Simulation summary

Within r2SCAN meta-GGA, BiNiO₂₁Pb₆Si₆Tl [R32, rhombohedral] (remark: without scattering by spins) is found to have a lattice contribution to the thermal conductivity along a at 300 K (Boltzmann transport, r2SCAN functional) of 0.61 W/m-K, a κ_L along b at 300 K (r2SCAN, phonon BTE) of 0.61 W/m-K, a κ_L along c at 300 K (r2SCAN-BTE) of 0.86 W/m-K, an isotopically pure average lattice thermal conductivity at 300 K (r2SCAN, BTE) of 0.69 W/m-K and a LTC in the direction of easiest heat flow at 300 K from the phonon Boltzmann equation at the r2SCAN level of 0.86 W/m-K.
olivine-type Mg₂S₄Sn was studied in r2SCAN meta-GGA, where its lattice contribution to the thermal conductivity along a at 300 K (Boltzmann transport, r2SCAN functional) equals 1.90 W/m-K, its κ_L along b at 300 K (r2SCAN, phonon BTE) equals 2.85 W/m-K, its κ_L along c at 300 K (r2SCAN-BTE) equals 3.45 W/m-K, its phonon mean free path at 50% cumulative lattice thermal conductivity at 300 K (BTE, r2SCAN) equals 31.7 nm, its isotopically pure average lattice thermal conductivity at 300 K (r2SCAN, BTE) equals 2.78 W/m-K and its Γ_4ph/Γ_total of heat-carrying phonons (r2SCAN, 300 K) equals 6.47 %.
Within r2SCAN meta-GGA, Ag₂MgS₃SeSi [Cm, monoclinic] is found to have a lattice contribution to the thermal conductivity along a at 300 K (Boltzmann transport, r2SCAN functional) of 0.83 W/m-K, a κ_L along b at 300 K (r2SCAN, phonon BTE) of 1.14 W/m-K, a κ_L along c at 300 K (r2SCAN-BTE) of 0.75 W/m-K, a phonon mean free path at 50% cumulative lattice thermal conductivity at 300 K (BTE, r2SCAN) of 3.9 nm, an isotopically pure average lattice thermal conductivity at 300 K (r2SCAN, BTE) of 0.89 W/m-K and a Γ_4ph/Γ_total of heat-carrying phonons at 300 K (r2SCAN, BTE) of 24.1 %.
ordered AgGaTe₁.₅Se₀.₅ [C2, monoclinic] was studied in r2SCAN+rVV10, where its lattice contribution to the thermal conductivity along a at 300 K (Boltzmann transport, r2SCAN functional) equals 1.04 W/m-K, its κ_L along b at 300 K (r2SCAN, phonon BTE) equals 1.09 W/m-K, its κ_L along c at 300 K (r2SCAN-BTE) equals 1.09 W/m-K, its phonon mean free path at 50% cumulative lattice thermal conductivity at 300 K (BTE, r2SCAN) equals 21.5 nm, its isotopically pure average lattice thermal conductivity at 300 K (r2SCAN, BTE) equals 1.06 W/m-K and its Γ_4ph/Γ_total of heat-carrying phonons at 300 K (r2SCAN, BTE) equals 25.2 %.
Within r2SCAN meta-GGA, chalcopyrite CdSiAs2 [I-42d] is found to have a lattice contribution to the thermal conductivity along a at 300 K (Boltzmann transport, r2SCAN functional) of 7.94 W/m-K, a κ_L along b at 300 K (r2SCAN, phonon BTE) of 7.94 W/m-K, a κ_L along c at 300 K (r2SCAN-BTE) of 7.08 W/m-K, a phonon mean free path at 50% cumulative lattice thermal conductivity at 300 K (BTE, r2SCAN) of 241.1 nm, an isotopically pure average lattice thermal conductivity at 300 K (r2SCAN, BTE) of 7.76 W/m-K and a Γ_4ph/Γ_total of heat-carrying phonons at 300 K (r2SCAN, BTE) of 13.8 %.
Within r2SCAN meta-GGA, SrCaP2 [P-62m] is found to have a lattice contribution to the thermal conductivity along a at 300 K (Boltzmann transport, r2SCAN functional) of 5.10 W/m-K, a κ_L along b at 300 K (r2SCAN, phonon BTE) of 5.10 W/m-K, a κ_L along c at 300 K (r2SCAN-BTE) of 5.54 W/m-K, a phonon mean free path at 50% cumulative lattice thermal conductivity at 300 K (BTE, r2SCAN) of 34.4 nm, an isotopically pure average lattice thermal conductivity at 300 K (r2SCAN, BTE) of 5.30 W/m-K and a Γ_4ph/Γ_total of heat-carrying phonons at 300 K (r2SCAN, BTE) of 5.0 %.
Al₉BCaHfO₁₈ [P6₃/m, hexagonal] was studied in r2SCAN meta-GGA, where its lattice contribution to the thermal conductivity along a at 300 K (Boltzmann transport, r2SCAN functional) equals 4.13 W/m-K, its κ_L along b at 300 K (r2SCAN, phonon BTE) equals 4.13 W/m-K, its κ_L along c at 300 K (r2SCAN-BTE) equals 7.89 W/m-K, its phonon mean free path at 50% cumulative lattice thermal conductivity at 300 K (BTE, r2SCAN) equals 26.5 nm, its isotopically pure average lattice thermal conductivity at 300 K (r2SCAN, BTE) equals 5.48 W/m-K and its Γ_4ph/Γ_total of heat-carrying phonons at 300 K (r2SCAN, BTE) equals 8.2 %.
Sr4RuO6 [R-3c] was studied in r2SCAN meta-GGA (remark: without scattering by spins), where its lattice contribution to the thermal conductivity along a at 300 K (Boltzmann transport, r2SCAN functional) equals 3.88 W/m-K, its κ_L along b at 300 K (r2SCAN, phonon BTE) equals 3.88 W/m-K, its κ_L along c at 300 K (r2SCAN-BTE) equals 5.02 W/m-K, its isotopically pure average lattice thermal conductivity at 300 K (r2SCAN, BTE) equals 4.27 W/m-K and its LTC in the direction of easiest heat flow at 300 K from the phonon Boltzmann equation at the r2SCAN level equals 5.02 W/m-K.
Within r2SCAN meta-GGA, ordered ZnSe₀.₅S₀.₅ [P4̄m2, tetragonal] is found to have a lattice contribution to the thermal conductivity along a at 300 K (Boltzmann transport, r2SCAN functional) of 19.94 W/m-K, a κ_L along b at 300 K (r2SCAN, phonon BTE) of 19.94 W/m-K, a κ_L along c at 300 K (r2SCAN-BTE) of 17.62 W/m-K, a phonon mean free path at 50% cumulative lattice thermal conductivity at 300 K (BTE, r2SCAN) of 291.7 nm, an isotopically pure average lattice thermal conductivity at 300 K (r2SCAN, BTE) of 20.15 W/m-K and a Γ_4ph/Γ_total of heat-carrying phonons at 300 K (r2SCAN, BTE) of 13.6 %.
Within r2SCAN meta-GGA, LaO₆Rh₃ [Cmmm, orthorhombic] (remark: without scattering by electrons or spins; metallic, and in good metals electrons carry most of the heat; the lattice part leaves out scattering by electrons, so may be too high) is found to have a lattice contribution to the thermal conductivity along a at 300 K (Boltzmann transport, r2SCAN functional) of 16.48 W/m-K, a κ_L along b at 300 K (r2SCAN, phonon BTE) of 17.88 W/m-K, a κ_L along c at 300 K (r2SCAN-BTE) of 20.78 W/m-K, an isotopically pure average lattice thermal conductivity at 300 K (r2SCAN, BTE) of 18.39 W/m-K and a LTC in the direction of easiest heat flow at 300 K from the phonon Boltzmann equation at the r2SCAN level of 20.78 W/m-K.
Within r2SCAN meta-GGA, chalcopyrite magnesium silicon phosphide [I4̄2d, tetragonal] is found to have a lattice contribution to the thermal conductivity along a at 300 K (Boltzmann transport, r2SCAN functional) of 26.66 W/m-K, a κ_L along b at 300 K (r2SCAN, phonon BTE) of 26.66 W/m-K, a κ_L along c at 300 K (r2SCAN-BTE) of 26.06 W/m-K, a phonon mean free path at 50% cumulative lattice thermal conductivity at 300 K (BTE, r2SCAN) of 202.3 nm, an isotopically pure average lattice thermal conductivity at 300 K (r2SCAN, BTE) of 27.07 W/m-K and a Γ_4ph/Γ_total of heat-carrying phonons at 300 K (r2SCAN, BTE) of 6.3 %.
Be₂Ho₂O₇Si [P4̄2₁m, tetragonal] was studied in r2SCAN meta-GGA, where its lattice contribution to the thermal conductivity along a at 300 K (Boltzmann transport, r2SCAN functional) equals 6.81 W/m-K, its κ_L along b at 300 K (r2SCAN, phonon BTE) equals 6.81 W/m-K, its κ_L along c at 300 K (r2SCAN-BTE) equals 8.83 W/m-K, its phonon mean free path at 50% cumulative lattice thermal conductivity at 300 K (BTE, r2SCAN) equals 100.8 nm, its isotopically pure average lattice thermal conductivity at 300 K (r2SCAN, BTE) equals 7.50 W/m-K and its Γ_4ph/Γ_total of heat-carrying phonons at 300 K (r2SCAN, BTE) equals 7.5 %.
Within r2SCAN meta-GGA, ordered Mg₀.₅Cd₀.₅Te [P4̄m2, tetragonal] is found to have a lattice contribution to the thermal conductivity along a at 300 K (Boltzmann transport, r2SCAN functional) of 6.21 W/m-K, a κ_L along b at 300 K (r2SCAN, phonon BTE) of 6.21 W/m-K, a κ_L along c at 300 K (r2SCAN-BTE) of 5.38 W/m-K, a phonon mean free path at 50% cumulative lattice thermal conductivity at 300 K (BTE, r2SCAN) of 109.1 nm, an isotopically pure average lattice thermal conductivity at 300 K (r2SCAN, BTE) of 6.08 W/m-K and a Γ_4ph/Γ_total of heat-carrying phonons at 300 K (r2SCAN, BTE) of 22.0 %.
Within r2SCAN+rVV10, AlCuTe₄Zn₂ [I4̄2m, tetragonal] is found to have a lattice contribution to the thermal conductivity along a at 300 K (Boltzmann transport, r2SCAN functional) of 12.62 W/m-K, a κ_L along b at 300 K (r2SCAN, phonon BTE) of 12.62 W/m-K, a κ_L along c at 300 K (r2SCAN-BTE) of 12.33 W/m-K, a phonon mean free path at 50% cumulative lattice thermal conductivity at 300 K (BTE, r2SCAN) of 227.6 nm, an isotopically pure average lattice thermal conductivity at 300 K (r2SCAN, BTE) of 12.87 W/m-K and a Γ_4ph/Γ_total of heat-carrying phonons at 300 K (r2SCAN, BTE) of 16.4 %.
AuGa₂Ge₇Ir₈Ta₉ [Imm2, orthorhombic] was studied in r2SCAN meta-GGA, where its lattice contribution to the thermal conductivity along a at 300 K (Boltzmann transport, r2SCAN functional) equals 17.17 W/m-K, its κ_L along b at 300 K (r2SCAN, phonon BTE) equals 17.41 W/m-K, its κ_L along c at 300 K (r2SCAN-BTE) equals 23.97 W/m-K, its phonon mean free path at 50% cumulative lattice thermal conductivity at 300 K (BTE, r2SCAN) equals 111.1 nm, its isotopically pure average lattice thermal conductivity at 300 K (r2SCAN, BTE) equals 19.85 W/m-K and its Γ_4ph/Γ_total of heat-carrying phonons at 300 K (r2SCAN, BTE) equals 3.0 %.